Simulation summary

According to HSEsol, GaAlSbAs (space group Pmm2) has an onset of strong absorption (10 per μm) of 2.173 eV, a reflectance at 589 nm of 35.59 %, a refractive index at 589 nm of 3.916, an extinction coefficient at 589 nm of 0.393, a refractive index at 193 nm of 1.190 and an extinction coefficient at 193 nm of 2.666.

According to DFT-PBEsol, Li2Ge2S3 (space group C2/m) has an onset of strong absorption (10 per μm) of 1.754 eV, a reflectance at 589 nm of 40.13 %, a refractive index at 589 nm of 4.067, an extinction coefficient at 589 nm of 1.223, a refractive index at 193 nm of 1.609 and an extinction coefficient at 193 nm of 1.785.

At the DFT-HSE06 level, CsIF6 (cesium hexafluoroiodate(V)) (space group R-3) shows an onset of strong absorption (10 per μm) of 5.402 eV, a reflectance at 589 nm of 4.995 %, a refractive index at 589 nm of 1.576, an extinction coefficient at 589 nm of 0.000 and a refractive index at 193 nm of 0.449.

According to PBEsol0, Pb2Zn2SeTe3 (space group P-4m2) has an onset of strong absorption (10 per μm) of 2.358 eV, a reflectance at 589 nm of 31.23 %, a refractive index at 589 nm of 3.526, an extinction coefficient at 589 nm of 0.161, a refractive index at 193 nm of 1.510 and an extinction coefficient at 193 nm of 1.942.

At the revPBE0 level, Ir4Sb4TeS3 (space group R3) shows an onset of strong absorption (10 per μm) of 2.900 eV, a reflectance at 589 nm of 34.75 %, a refractive index at 589 nm of 3.872, an extinction coefficient at 589 nm of 0.000, a refractive index at 193 nm of 2.466 and an extinction coefficient at 193 nm of 2.836.

At the DFT-PBEsol level, Sr2Ca2AsBiO (space group I4mm) (+3% biaxial strain in the (110) plane) shows an onset of strong absorption (10 per μm) of 1.801 eV, a reflectance at 589 nm of 35.99 %, a refractive index at 589 nm of 3.770, a refractive index at 193 nm of 1.077 and an extinction coefficient at 193 nm of 1.728.

According to DFT-PBEsol, BaSrBi2O6 (space group Cm) has an onset of strong absorption (10 per μm) of 1.039 eV, a reflectance at 589 nm of 12.93 %, a refractive index at 589 nm of 2.051, an extinction coefficient at 589 nm of 0.337, a refractive index at 193 nm of 1.958 and an extinction coefficient at 193 nm of 1.310.